DFT results

According to r2SCAN meta-GGA, PdK4O4 in I4/m has a calculated band gap in the semiconducting spin channel of 3.35 eV.

According to r2SCAN+rVV10, Pa2RbS5 in Immm has a calculated band gap in the semiconducting spin channel of 1.89 eV.

At the r2SCAN+U level, Nb3CrSr4O12 in Im-3m shows a calculated band gap in the semiconducting spin channel of 2.72 eV.

At the r2SCAN meta-GGA level, PtBiBaO6 in P312 shows a calculated band gap in the semiconducting spin channel of 1.99 eV.

According to r2SCAN meta-GGA, V2MnTe4 in C2/m has a calculated band gap in the semiconducting spin channel of 0.62 eV.

At the r2SCAN meta-GGA level, Ti2Pu2O5S2 in I4/mmm shows a calculated band gap in the semiconducting spin channel of 1.61 eV.